DFT results

1. alpha-NbPd3: DFT-PBEsol unit cell volume (Z = 2) 120.0 Å³
2. CuCo3Al2 (space group P4/mmm): DFT-PBEsol unit cell volume (Z = 1) 66.69 Å³, volume per atom 11.11 Å³
3. Ni7Si2P5 (space group Pbcn): DFT-r2SCAN unit cell volume (Z = 4) 685.4 Å³
4. Co2PtCu2 (space group R-3m): EAM (force field) unit cell volume (hexagonal axes, 15 atoms) 183.5 Å³, volume per atom 12.23 Å³
5. CaMg2As2 (space group P-3m1): HSE06+D3 unit cell volume (Z = 1) 110.3 Å³, volume per atom 22.07 Å³
6. Ru2NiAl2 (space group I4mm): PET-OMat-S (machine-learned potential) unit cell volume 130.9 Å³, number of atoms in the cell 10
7. VPd (space group P4/mmm): DFT-r2SCAN unit cell volume (2 atoms) 27.74 Å³
8. wurtzite AlN (space group P63mc): DFT-PBEsol unit cell volume 41.85 Å³, number of atoms in the cell 4
9. Tl2PbBr2I2 (space group C2/m): DFT-r2SCAN unit cell volume (14 atoms) 550.6 Å³
10. BaSr2La4O9 (space group R3): MACE-MPA-0 (machine-learned potential) unit cell volume (hexagonal axes, Z = 3) 923.0 Å³
11. wurtzite GaP (space group P63mc): GFN1-xTB (tight binding) unit cell volume (4 atoms) 90.13 Å³
12. Sc2AlInSe6 (space group Cm): r2SCAN+D3(BJ) unit cell volume (20 atoms) 490.4 Å³, volume per atom 24.52 Å³
13. Ir2Ni (space group P-3m1): MACE-MPA-0 (machine-learned potential) unit cell volume 40.47 Å³, number of atoms in the cell 3
14. lead hexafluorozirconate (PbZrF6) (space group P2/c): r2SCAN+rVV10 unit cell volume (Z = 2) 213.8 Å³
15. Ba2NiPtO6 (space group R-3m): r2SCAN+U unit cell volume (hexagonal axes) 822.0 Å³, number of atoms in the cell 60, volume per atom 13.70 Å³
16. KBa3CaB3N6 (space group R-3m): DFT-HSE06 unit cell volume (hexagonal axes, 42 atoms) 729.1 Å³, volume per atom 17.36 Å³
17. CoNiTe2 (space group P-3m1): DFT-r2SCAN unit cell volume (4 atoms) 71.00 Å³, volume per atom 17.75 Å³
18. BaLa14Y (space group Amm2): DFT-r2SCAN unit cell volume (32 atoms) 1250 Å³
19. CsInI2 (space group P-3m1): DFT-PBE unit cell volume (Z = 1) 207.3 Å³
20. HfTiV2Ge2 (space group I4mm): PET-OMAD-S (machine-learned potential) unit cell volume (12 atoms) 185.1 Å³
21. CuNiO2 (space group C2/m): DFT-r2SCAN (remark: doubtful) unit cell volume (Z = 2) 76.26 Å³, volume per atom 9.533 Å³
22. tetragonal thallium indium telluride: r2SCAN+rVV10 unit cell volume (16 atoms) 524.6 Å³
23. NaAgHgSiTe4 (space group I-4): DFT-r2SCAN unit cell volume (16 atoms) 533.6 Å³
24. NbW2CN2 (space group Cm): rev-vdW-DF2 unit cell volume (Z = 2) 125.5 Å³, volume per atom 10.46 Å³
25. hcp Ru (space group P63/mmc): DFT-PBEsol unit cell volume (2 atoms) 26.64 Å³, volume per atom 13.32 Å³
26. LiIrS2 (space group P-3m1): DFT-PBEsol unit cell volume 62.25 Å³, number of formula units Z 1
27. lead monoselenide (PbSe) (space group P63/mmc): SevenNet-0 (machine-learned potential) unit cell volume 149.2 Å³, number of formula units Z 2
28. palmierite-type Ba3Nb2O8: TM unit cell volume (hexagonal axes) 667.2 Å³, number of atoms in the cell 39, volume per atom 17.11 Å³
29. Sc4AsS3 (space group I4/mmm): DFT-r2SCAN unit cell volume (16 atoms) 294.7 Å³
30. GaAlAsSb (space group P3m1): r2SCAN+D3(BJ) unit cell volume (4 atoms) 101.8 Å³
31. CsSrClI2 (space group P4/mmm): MACE-MPA-0 (machine-learned potential) unit cell volume (Z = 1) 241.1 Å³
32. PdPtSe2S2 (space group P-1): DFT-PBEsol unit cell volume 251.6 Å³, number of atoms in the cell 12